Calculated properties

compound	symmetry	system	method	remark	result
lithium cerium molybdenum fluoride Li₂CeMoF₈	P1̄	-	r²SCAN+U	-	energy above hull 75 meV/atom; density 4.37 g/cm³
palladium copper boride Pd₅Cu₅B₂	F4̄3m	Ga atom occupying a B lattice site (Ga_{B}), 1 of 4 replaced	MACE-MPA-0 (machine-learned potential)	-	substitution energy -0.26 eV
calcium ruthenium platinum germanide Ca₂RuPt₃Ge₄	P4̄m2	-	r2SCAN	-	states at Fermi level with spin-orbit coupling 0.39 per eV per atom
c-boron nitride	-	defect pair of a Be atom occupying a B lattice site and the B vacancy (Be_{B}–V_{B})	PBE0	Be_B–v_B can rearrange into a lower defect	transition level above valence band (0/-1) 1.35 eV; transition level above valence band (-1/-2) 3.09 eV
sodium osmium oxide Na₅Os₃O₁₂	P31m	-	r2SCAN	-	plasma frequency 1.65 eV; rms Fermi velocity 2.66 ×10⁵ m/s; resistivity times mean free path 50.0 ×10⁻¹⁶ Ω m²; lowest plasma frequency 0.16 eV; highest plasma frequency 2.84 eV; resistivity times mean free path along best axis 16.8 ×10⁻¹⁶ Ω m²
CsInBr3	Imm2	-	PBEsol	-	formation energy -1.34 eV per atom
ordered Al₁.₅Ga₀.₅O₃	Pc	uniaxial strain ∥ [010]: +1%	PBEsol	without LO-TO splitting	highest zone-center phonon 753 cm⁻¹
AuAlSTe	I2₁2₁2₁	-	HSE06	doubtful	hole mass (harmonic mean over directions) 0.301 m_e